Simulation summary

CaTaIr2 in P4/mmm by r2SCAN meta-GGA => permittivity at 633 nm (ε1) 4.6, permittivity at 633 nm (ε2) 15
rhombohedral Zn6CuPt in No. 166 by r2SCAN meta-GGA => permittivity at 633 nm (ε1) -8.3, permittivity at 633 nm (ε2) 19
orthorhombic Ni4Ca3P4 in No. 71 by r2SCAN meta-GGA => permittivity at 633 nm (ε1) 0.93, permittivity at 633 nm (ε2) 11
tetragonal Ni9Ti2As in No. 123 by r2SCAN meta-GGA => permittivity at 633 nm (ε1) -2.2, permittivity at 633 nm (ε2) 33
trigonal Sn3P2Se6 in No. 147 by r2SCAN+rVV10 => permittivity at 633 nm (ε1) 14, permittivity at 633 nm (ε2) 9.1
tetragonal Sn2Sc2Y2O in No. 139 by r2SCAN meta-GGA => permittivity at 633 nm (ε1) 8.2, permittivity at 633 nm (ε2) 17
tetragonal Al5Ir4Ta in No. 123 by r2SCAN meta-GGA => permittivity at 633 nm (ε1) -1.6, permittivity at 633 nm (ε2) 20
hexagonal Co3VNb2 in No. 194 by r2SCAN meta-GGA => permittivity at 633 nm (ε1) 1.5, permittivity at 633 nm (ε2) 34